DFT results

compound	symmetry	method	remark	result
rhombohedral Sr-Nd-Ni compound Sr3NdNi4	R-3m	r²SCAN	-	unit cell volume (hexagonal axes) 663.1 Å³; number of formula units Z 3; volume per atom 27.63 Å³
tetragonal Fe-Co-Al compound Fe4CoAl5	P4/mmm	BEEF-vdW	-	volume of the conventional unit cell 118.5 Å³; number of atoms in the cell 10
rhombohedral Mg2TiGeO6	R3	PET-OMat-S (machine-learned potential)	-	cell volume (hexagonal axes, Z = 3) 310.0 Å³
MgAgLa4HgSn	Pmmm	PET-OMAD-S (machine-learned potential)	doubtful: it relaxed to a cell whose proportions differ from the given one's by over 8%	unit cell volume 226.2 Å³; number of formula units Z 1
tetragonal Ru-Al compound RuAl2	I4/mmm	PBEsol	-	unit cell volume (Z = 2) 82.08 Å³
rhombohedral CoThBr6 (cobalt thorium bromide)	R-3	r²SCAN+U	-	conventional cell volume (hexagonal axes) 757.2 Å³; number of formula units Z 3; volume per atom 31.55 Å³
tetragonal Rb2CaCl4 (rubidium calcium chloride)	I4/mmm	r²SCAN+rVV10	-	volume of the conventional unit cell (14 atoms) 457.0 Å³; volume per atom 32.64 Å³
Sc2RuCu	Fm-3m	PET-OMat-S (machine-learned potential)	-	volume of the unit cell 269.3 Å³; number of atoms in the cell 16; volume per atom 16.83 Å³
orthorhombic In2Au4SbBi	Fmmm	SCAN+rVV10	doubtful: it relaxed to a cell whose proportions differ from the given one's by over 8%	unit cell volume 730.8 Å³; number of formula units Z 4
ZnPtO2	Pmn21	r²SCAN	-	conventional cell volume (Z = 2) 97.92 Å³; volume per atom 12.24 Å³
tetragonal Dy2GeMoO8	I-4m2	r²SCAN	-	cell volume (Z = 2) 328.1 Å³; volume per atom 13.67 Å³
Al2O3	Cmc21	r²SCAN	-	volume of the conventional unit cell 262.6 Å³; number of atoms in the cell 20
orthorhombic Co-Rh compound CoRh	Pnma	PBEsol	-	unit cell volume (8 atoms) 96.88 Å³; volume per atom 12.11 Å³
monoclinic Cs2CdIBr3	Cc	r²SCAN	-	unit cell volume (Z = 4) 1269 Å³
monoclinic Pu4AsBr5	C2/m	r²SCAN+rVV10	-	unit cell volume 606.4 Å³; number of formula units Z 2
triclinic Pd4BiSb12 (palladium bismuth antimonide)	P1	r²SCAN	-	cell volume V 434.4 Å³; number of formula units Z 1
trigonal MoPoO4(TeO3)	P3m1	r²SCAN+D4	-	cell volume 154.2 Å³; number of atoms in the cell 10
tetragonal Mg-Ta-Ru compound MgTaRu2	P4/mmm	PBEsol+SOC	-	unit-cell volume 60.41 Å³; number of formula units Z 1; volume per atom 15.10 Å³
rhombohedral V2ZnC (vanadium zinc carbide)	R-3m	r²SCAN	-	unit cell volume (hexagonal axes, Z = 3) 141.1 Å³; volume per atom 11.76 Å³
Sn3SiO8	Immm	PET-OMAD-S (machine-learned potential)	-	volume of the unit cell 265.2 Å³; number of formula units Z 2
trigonal In2Al2NAs3	P3m1	r²SCAN	-	conventional cell volume (Z = 1) 177.6 Å³
hexagonal Pr-Sm-Au compound Pr3Sm2Au4	P6_3/mcm	r²SCAN	-	volume of the conventional unit cell 490.9 Å³; number of formula units Z 2
BaMgPoTe	I212121	HSEsol	-	unit cell volume 597.3 Å³; number of atoms in the cell 16
hexagonal Ti-Sn compound Ti2Sn	P6_3/mmc	PET-OMAD-S (machine-learned potential)	-	volume of the unit cell 106.0 Å³; number of formula units Z 2
zinc-blende boron phosphide	-	r²SCAN	-	unit-cell volume 93.36 Å³; number of formula units Z 4
InAlPSb	R3m	LDA	-	unit cell volume (hexagonal axes) 317.9 Å³; number of formula units Z 3
GeIrO4	P21/c	r²SCAN	-	conventional cell volume 719.3 Å³; number of atoms in the cell 72
defect chalcopyrite cadmium indium selenide	I-4	PET-OMAD-S (machine-learned potential)	-	cell volume V (Z = 2) 394.9 Å³
TiRh	P4/mmm	LAK	-	cell volume V (2 atoms) 30.62 Å³
SrPd7	Fm-3m	SG4	-	unit cell volume (Z = 4) 510.5 Å³; volume per atom 15.95 Å³
Ba3Pb4Zr2O7S4	I4/mmm	r²SCAN	-	unit cell volume (40 atoms) 814.8 Å³; volume per atom 20.37 Å³
monoclinic CsC2N5	C2/c	r²SCAN	-	volume of the unit cell (Z = 4) 554.9 Å³; volume per atom 17.34 Å³